Calculated properties

formula  symmetry  case  functional  computed band-gap energy [eV]
MgCd2WO6  R3  -  DD-r2SCANH+SOC  4.63
M'-type lutetium orthotantalate  -  (100) biaxial strain, ε = -1%  HSE06  5.64
FeNi14Al  #38  -  r²SCAN  0.00
Yb2Cu3(TeO3)4Cl4  #2  -  r2SCAN+U+rVV10  0.72
NaTiVF6  #15  -  HSE06  2.79
KBaMnO4  #62  -  HSE06  3.50
CaReSb2  P4/nmm  on the lattice of CaMnSb2  HSE06  0.00
C12H24Ca2CoN6O24  #2  -  HSE06  3.60
GaBNAs  #187  at 1 GPa  rev-vdW-DF2  0.00
Rh3Ge7  #229  -  r²SCAN  0.00
MnPb  #198  -  optB86b-vdW  0.00
hexagonal-diamond Ge  P63/mmc  -  HSE06  0.39